[r2SCAN + SOC] TiCoSn (No. 62): m_orb(Ti) for M ∥ b = -0.003 μB, m_orb(Co) for M ∥ b = 0.062 μB
[r2SCAN + SOC] HfFe6Sn6 (No. 191): orbital magnetic moment of iron with spins along c = 0.070 μB
[r2SCAN + SOC] NiPd4Pt2 (No. 65): m_orb(Ni) for M ∥ a = 0.064 μB, orbital magnetic moment of nickel with spins along c = 0.074 μB